## SrCo4O8 in C2/m
r2SCAN+U results
magnetic moment per atom: 0.00 μB/atom

## AcNiO4Sr in I4mm, no. 107
HSE06 results
maximum absolute local magnetic moment on Ni (atomic-sphere integration): 1.21 μB

## MgMnO2 in R-3m
r2SCAN+U results
Bader partial charge averaged over Mg sites: 1.75 e
Bader partial charge averaged over Mn sites: 1.47 e
Bader partial charge averaged over O sites: -1.61 e

## Ca2F8Zn in P-1, no. 2
r²SCAN results
ΔE_hull: 91 meV per atom
E_coh per atom: 4.09 eV/atom
crystallographic density Dx: 3.38 g/cm^3

## Cl6GaIn2Tl in R3, no. 146
r2SCAN+rVV10 results
enthalpy of formation: -1.15 eV/atom

## junction between GaN and Ga0.1875Al0.8125N on GaN(0001)
HSE06+SOC results
conduction band offset (Ga0.1875Al0.8125N relative to GaN): 1.021 eV
computed energy gap of GaN: 3.223 eV
computed energy gap of Ga0.1875Al0.8125N: 4.669 eV

## InPdPr in P-62m, no. 189
r²SCAN results
G: 25.2 GPa
elastic modulus: 68.9 GPa
Poisson's ratio: 0.36
crystallographic density Dx: 8.50 g/cm^3
B: 84.9 GPa
universal anisotropy index (5G_V/GR + KV/KR − 6): 1.5

## O5SiSrZr in C2/c, no. 15, n-type carriers
HSE06+SOC results
(S²σ/τ)_max at T = 300 K: 5.4 ×10¹⁰ W/(m K² s)
(S²σ/τ)_max at T = 600 K: 15 ×10¹⁰ W/(m K² s)
(S²σ/τ)_max at T = 900 K: 24 ×10¹⁰ W/(m K² s)

## La3NSe2 in C2/c, no. 15
r2SCAN+rVV10 results
zz component of the N electric-field-gradient tensor in its principal axis system: 3.18 ×10²¹ V/m²
EFG asymmetry (N): 0.08
unsigned quadrupole coupling constant (QCC) of N: 1.57 MHz
highest-frequency N NQR line: 1.21 MHz
zz component of the Se electric-field-gradient tensor in its principal axis system: 1.50 ×10²¹ V/m²
EFG asymmetry (Se): 0.53

## tetragonal yttrium disilicide, (110) surface plane, 13.8 Å thick layer
r2SCAN+SOC results
surface energy: 0.76 J/m²

## Ga2HfN5Ta in Pca21, no. 29
r²SCAN results
magnetic moment per atom: 0.00 μB/atom

## LaCH in C2/m
r²SCAN results
cell volume per atom: 16.3 Å³/atom

## BaPtAuAs2 in P4/nmm, neutral Au vacancy, 30-atom cell
r²SCAN results
average outward displacement of the defect's nearest neighbors: 0.099 Å
displacement d_max of the most displaced host atom: 0.193 Å

## A15 V3Ir in Pm-3n, (321) surface
r²SCAN results
workfunction: 4.18 eV

## Li on top of CdZnTe2 (001)
r2SCAN with HSE06 band edges results
remark: this method failed a lab check: a barrier's change between two contacts on one III–V crystal; this method failed a lab check: a barrier's change between two nitrides or other such compounds on Si or Ge
Schottky barrier Φn: -0.43 eV
Schottky barrier Φp: 1.91 eV

## InPd2RhSn2Y3 in Amm2, no. 38, (110) surface plane, 3.6 Å thick layer
r²SCAN results
surface energy: 1.25 J/m²